Simulation summary

formula & symmetry & method & result \\
\hline
SrP$_2$O$_6$ & P2$_1$/c & DFT-r2SCAN & cell volume (36 atoms) 511.9 Å³ \\
Ge$_3$SiO$_8$ & Cmmm & r²SCAN-L & unit cell volume 216.9 Å³; number of formula units Z 2; volume per atom 9.038 Å³ \\
purple plague (AuAl2) & Fm-3m & PET-OMAD-S (machine-learned potential) & unit-cell volume (Z = 4) 216.5 Å³ \\
RbAg$_3$F$_6$ & Cmmm & SOGGA & unit cell volume 332.6 Å³; number of atoms in the cell 20 \\
KPt$_2$Se$_3$ & R$\bar{3}$m & DFT-r2SCAN & unit-cell volume (hexagonal axes) 926.5 Å³; number of atoms in the cell 36 \\
KAlTe$_2$ & I4/mcm & r²SCAN+rVV10 & cell volume V 507.4 Å³; number of atoms in the cell 16; volume per atom 31.71 Å³ \\
V$_3$Te$_4$ & C2/m & DFT-r2SCAN & cell volume V 343.3 Å³; number of formula units Z 2 \\
YFeO$_3$ & R$\bar{3}$c & MACE-MPA-0 (machine-learned potential) & volume of the unit cell (hexagonal axes, Z = 6) 354.7 Å³; volume per atom 11.82 Å³ \\
CaMgBiF & P4/nmm & optB88-vdW & conventional cell volume (Z = 2) 180.2 Å³ \\
CaLaNiO4 & I4mm & r²SCAN+rVV10 & unit-cell volume 170.5 Å³; number of atoms in the cell 14; volume per atom 12.18 Å³ \\
simple cubic Ge & Pm-3m & revPBE & unit cell volume 20.27 Å³; number of atoms in the cell 1 \\
LaYRu2Co2B4 & C222 & CHGNet 0.3.0 (machine-learned potential) & unit cell volume 271.7 Å³; number of formula units Z 2; volume per atom 13.58 Å³ \\
Ti$_2$Ru$_3$Sb$_2$ & R3m & DFT-PBEsol & volume of the unit cell (hexagonal axes) 347.0 Å³; number of atoms in the cell 21 \\
orthorhombic GeS & - & rev-vdW-DF2 & unit cell volume 166.6 Å³; number of atoms in the cell 8 \\
Pr$_6$P$_5$ & C2/m & DFT-r2SCAN & unit cell volume 627.4 Å³; number of atoms in the cell 22; volume per atom 28.52 Å³ \\
ScCu$_2$ & I4/mmm & r²SCAN+rVV10 & unit cell volume (6 atoms) 88.46 Å³ \\